First-principles data

When SnHgSe2 [R3m] is calculated with TASK, the CBM effective mass is 0.43 m_0.

We ran r²SCAN+rVV10 on ML HfS2 supported on NbS2 and found that its unrelaxed work of adhesion is 0.258 J m⁻², its sheet-to-surface distance is 3.27 Å, its work function Φ of the contact is 6.29 eV and its vacuum level with the sheet relative to that without it is -0.122 eV.